Sr₂SO₅ (C2/m, No. 12) by DFT-PBEsol -> conventional cell volume 489.4 Å³, number of atoms in the cell 32
Zn₂Cd₄Se₃STe₂ (C2, No. 5) by DFT-HSE06 -> conventional cell volume 679.5 Å³, number of formula units Z 2
LiVMo3O12 (Pm) by r²SCAN+rVV10 -> unit cell volume (Z = 1) 211.3 Å³, volume per atom 12.43 Å³
Pd₆Ge₂S (P-62m, No. 189) by DFT-r2SCAN -> unit cell volume 134.7 Å³, number of formula units Z 1
LiNbO3-type MgTiO3 (R3c) by r²SCAN+rVV10 -> volume of the conventional unit cell (hexagonal axes, Z = 6) 303.6 Å³
AlIn₅P₄Sb₂ (Pm, No. 6) by DFT-PBEsol -> unit cell volume 329.0 Å³, number of formula units Z 1
CdMgGeO₄ (Pnma, No. 62) by DFT-HSE06 -> cell volume V 349.2 Å³, number of formula units Z 4
L12 CdPt₃ by DFT-r2SCAN -> volume of the conventional unit cell (Z = 1) 64.16 Å³, volume per atom 16.04 Å³
AlNi₆Pd₆V₃ (P-6m2, No. 187) by DFT-PBE -> cell volume V (Z = 1) 209.4 Å³
Cu₂Si (P4/nmm, No. 129) by DFT-PBEsol -> unit cell volume (6 atoms) 74.96 Å³
Zr6Co16Ge7 (Fm-3m) by DFT-r2SCAN -> conventional cell volume 1550 Å³, number of atoms in the cell 116
Nb₃TaN₄O₄ (Cm, No. 8) by MACE-MPA-0 (machine-learned potential) -> unit cell volume 337.4 Å³, number of formula units Z 2
cubic BaPbO3 (Pm-3m) by DFT-PBE -> volume of the unit cell (5 atoms) 85.10 Å³
NiPdCo₂Fe₂ (Cm, No. 8) by PET-OMat-S (machine-learned potential) -> cell volume (Z = 2) 144.1 Å³, volume per atom 12.01 Å³
AlAu₅Pd₆ (Immm, No. 71) by MACE-MPA-0 (machine-learned potential) -> conventional cell volume (24 atoms) 393.8 Å³
BiMg₂Rb₂As (P4mm, No. 99) by r²SCAN+rVV10 -> cell volume 189.4 Å³, number of atoms in the cell 6, volume per atom 31.57 Å³